{"formula": "YPd7Sb2", "sg": "I4/mmm", "xc": "r2SCAN", "states at Fermi level with spin-orbit coupling [per eV per atom]": 0.40}
{"formula": "BaAu5Si2", "sg": "Immm, no. 71", "xc": "r2SCAN", "states at Fermi level with spin-orbit coupling [per eV per atom]": 0.30}